Computed values

DFT-r2SCAN predicts that tetragonal Ti2Pt2InBi (No. 122) has an E_f of -0.73 eV/atom. r2SCAN with HSE06 band edges gives N on Ge's site in type-II clathrate Ge (Fd-3m) (site 8a at 0.12 0.12 0.12, in the growth that favours it most) a formation energy at the VBM for charge state +1 of 1.81 eV and a formation energy at the VBM for charge state 0 of 3.19 eV. DFT-r2SCAN gives trigonal Co3Si5P (No. 164) (remark: the crystal is unstable) an energy released on reaction with solid Cu of 0.08 eV per Cu atom. DFT-r2SCAN predicts that the (010) surface of Au2InSn (Pmmn) (ending in half a plane of InSn over 2 Au) has an E_vac − EF of 4.39 eV.